{"formula": "AgCu₂PSe₄", "sg": "I4̄2m", "xc": "r2SCAN", "degree of cancellation of the positive thermal expansivity contribution by negative-γ phonon modes at T = 300 K (r2SCAN meta-GGA) [%]": 18, "mean linear thermal expansion coefficient at 300 K within the full quasi-harmonic approximation (r2SCAN) [ppm/K]": 10.9, "maximum coefficient of linear thermal expansion in any direction at 300 K (r2SCAN) [ppm/K]": 16.9, "minimum principal CTE α_min at 300 K (r2SCAN) [ppm/K]": -3.4, "thermal expansion coefficient along the axis of lowest expansion at 300 K calculated with r2SCAN [ppm/K]": -3.4}
{"formula": "YMnSi (yttrium manganese silicide)", "sg": "Pnma", "xc": "r2SCAN", "density [g/cm³]": 4.96}
{"formula": "Ti₁₂Sn₃Sb (titanium tin antimonide)", "sg": "Pmmm", "case": "121Sb Mössbauer spectroscopy", "xc": "r2SCAN", "δIS (Sb, rel. to InSb) [mm/s]": 2.86, "Sb quadrupole coupling constant [mm/s]": -0.01, "EFG tensor eigenvalue Vzz for Sb [×10²¹ V/m²]": 0.024, "asymmetry parameter of the electric field gradient at Sb": 0.57}
{"formula": "YNiRh2", "sg": "R-3m", "xc": "r2SCAN", "unscreened plasma frequency [eV]": 3.23, "root mean square (RMS) electron velocity on the Fermi surface [×10⁵ m/s]": 3.30, "figure of merit ρ0λ [×10⁻¹⁶ Ω m²]": 16.3, "minimum unscreened plasma frequency [eV]": 2.84, "largest principal value of ωp [eV]": 3.42, "ρλ along the most favorable axis [×10⁻¹⁶ Ω m²]": 15.4}
{"formula": "VPt2Ag", "sg": "P4/mmm", "xc": "r2SCAN", "average V Bader charge [e]": 1.28, "average Pt Bader charge [e]": -0.72, "average Ag Bader charge [e]": 0.16}
{"formula": "Ba₂Pt₄CuSb₃ (barium platinum copper antimonide)", "sg": "P4̄m2", "xc": "r2SCAN", "average Ba Bader charge [e]": 1.31, "average Pt Bader charge [e]": -0.96, "average Cu Bader charge [e]": 0.17, "average Sb Bader charge [e]": 0.34}
{"formula": "Ba₃Hf₂ZrO₉ (barium hafnium zirconium oxide)", "sg": "P3̄m1", "xc": "r2SCAN", "highest phonon frequency ω_max [1/cm]": 810, "mean phonon frequency [1/cm]": 280, "Debye temperature θD from the average phonon frequency [K]": 538, "maximum phonon gap [1/cm]": 115, "zero-point energy [meV per atom]": 52.1, "gravimetric heat capacity at constant volume (298 K) [kJ/(kg K)]": 0.311}
{"formula": "škáchaite (CaCo(CO₃)₂)", "case": "(101̄4) surface plane, O termination above O and C, from the bulk band edges", "xc": "r2SCAN+U", "surface EA [eV]": 2.80}
{"formula": "Ag4Cl3F", "sg": "Pmmn", "xc": "r2SCAN shifted to the HSE06 gap", "calculated onset energy in excess of the band gap Eg [eV]": 1.18, "direct optical absorption onset E_onset at 10 μm⁻¹ [eV]": 4.13, "α_dir(589 nm) [per μm]": 0.00, "ideal solar cell efficiency η (thickness L = 0.5 μm, direct absorption) [%]": 1.0}
{"formula": "Cu5(SeO3)4Cl2", "sg": "P21/c", "xc": "r2SCAN+U", "calculated direct gap Eg^dir [eV]": 1.83}
{"formula": "CsRbCdSnTe4", "sg": "I222", "xc": "PBEsol", "effective mass of electrons [m_e]": 0.33}
{"formula": "Cu₂MnSiS₄", "sg": "Pmn2₁", "case": "evaluated at temperature T = 300 K", "xc": "r2SCAN", "lattice thermal conductivity along the a axis [W/mK]": 4.6, "κL along b [W/mK]": 4.0, "c-axis lattice thermal conductivity [W/mK]": 5.0}
{"formula": "Zn7P10", "sg": "Fdd2", "case": "Ge on P's site, site 16b at 0.05 0.37 0.6", "xc": "HSE06", "(+/0) charge transition level above the VBM [eV]": 0.52, "(+/0) charge transition level below the CBM [eV]": 1.60, "(0/-) charge transition level above the VBM [eV]": 0.52, "(0/-) charge transition level below the CBM [eV]": 1.59}
{"formula": "SiGe₇P₁₆", "sg": "R3̄", "xc": "r2SCAN", "DOS near EF (about ±0.4 eV) [states/eV per atom]": 0.212}
{"formula": "perovskite manganese(II) titanate", "xc": "r2SCAN+U", "net magnetization [μB per atom]": 0.00}
{"formula": "stillwellite-type strontium borophosphate", "case": "p-type carriers", "xc": "HSE06 + SOC", "maximum power factor per unit relaxation time (PF/τ) at 300 K [×10¹⁰ W/(m K² s)]": 16, "maximum power factor per unit relaxation time (PF/τ) at 600 K [×10¹⁰ W/(m K² s)]": 25, "maximum power factor per unit relaxation time (PF/τ) at 900 K [×10¹⁰ W/(m K² s)]": 28}
{"formula": "Si₂Te", "sg": "Cmcm", "case": "p-type carriers", "xc": "HSE06 + SOC", "Seebeck coefficient at 600 K and a carrier concentration of 1e+18 cm⁻³ [μV/K]": -12, "Seebeck coefficient at 600 K and a carrier concentration of 1e+19 cm⁻³ [μV/K]": 27, "Seebeck coefficient at 600 K and a carrier concentration of 1e+20 cm⁻³ [μV/K]": 120, "Seebeck coefficient at 600 K and a carrier concentration of 1e+21 cm⁻³ [μV/K]": 44}
{"formula": "AlRhF6", "sg": "R-3", "case": "+3% uniaxial strain along [1-100]", "xc": "vdW-DF-C09", "elastic strain energy [meV per atom]": 2.269, "uniaxial stress σ (positive in tension) [GPa]": 2.309}
{"formula": "SrCaAs₂ (strontium calcium arsenide)", "sg": "P6̄2m", "xc": "r2SCAN+rVV10 shifted to the HSE06 gap", "long-wavelength refractive index": 2.78, "clamped-ion dielectric permittivity ε(∞)": 7.71, "index of refraction at 589 nm": 3.32, "optical anisotropy Δn in the long-wavelength limit": 0.743, "birefringence Δn at 589 nm": 1.354, "direct optical absorption onset E_onset at 1 μm⁻¹ [eV]": 2.03}
{"formula": "AgBGeO₄", "sg": "I4̄", "xc": "GW (G₀W₀@PBEsol)", "calculated electronic band gap [eV]": 3.95}
{"formula": "TiRh₂Ir intermetallic", "sg": "P4/mmm", "xc": "r2SCAN", "imaginary part of the dielectric constant due to interband transitions at 3 eV": 34, "imaginary part of the dielectric constant due to interband transitions at 5 eV": 7.2}
{"formula": "Hf₂CrNi intermetallic", "sg": "P4/mmm", "xc": "r2SCAN", "DOS at EF with SOC [per eV per atom]": 0.82, "E_coh (SOC) [eV atom⁻¹]": 5.16}
{"formula": "Ni₂GaAl intermetallic", "sg": "P4/mmm", "xc": "r2SCAN", "mean Bader atomic volume of nickel [Å3]": 14.8, "mean Bader atomic volume of gallium [Å3]": 12.0, "mean Bader atomic volume of aluminum [Å3]": 5.8}
{"formula": "Ca₂AuGa₃ intermetallic", "sg": "Cm", "xc": "r2SCAN", "Au 5d PDOS per atom integrated over occupied states": 9.7, "gold 5d band centre (filled states only, Fermi level at zero) [eV]": -5.00, "Ga 4s PDOS per atom integrated over occupied states": 1.3, "gallium 4s band centre (filled states only, Fermi level at zero) [eV]": -6.53, "Ga 4p PDOS per atom integrated over occupied states": 2.6, "gallium 4p band centre (filled states only, Fermi level at zero) [eV]": -2.74}